With r²SCAN+U, we obtain for Rb2CrO3 [Cmcm] a magnetic moment of 0.00 μB per formula unit.